Computed values

formula; space group; functional; unit-cell volume [Å³]; number of atoms in the cell
Ba2La2NbAs5; C2; r2SCAN; 603.0; 20